Computed values

r²SCAN on a learned potential's paths predicts that vacancy-mediated Pb self-diffusion in orthorhombic perovskite PZO (space group Pbam, no. 55) (ion charge: 2, path: the easiest that leads in all three directions) has an Em (3D) of 3.02 eV.
r²SCAN on a learned potential's paths gives diffusion of interstitial Ni in Mg2Ni3Si (space group R-3m, no. 166) (path: the easiest that leads in all three directions) an Em (3D) of 0.63 eV.